DFT results

Within r2SCAN+rVV10, quasi-harmonic to first order, at constant pressure, with the electrons' part, if any, Mg2ZnS3 (Cmc2_1) is found to have a r2SCAN isobaric heat capacity at 300 K of 132.6 J/(mol K).